Computed values

| compound | symmetry | case | functional | softest optical mode frequency at q = 0 (negative if unstable) [1/cm] |
|---|---|---|---|---|
| SrMgAu2Si2 | P-3m1 | using the SrMgCu2Si2 cell parameters | PET-OMat-S (machine-learned potential) | 44.78 |
| MgCdZn2O4 | Cmmm | shear strain of +1.5% between the [010] and [001] directions | N12 | -47.80 |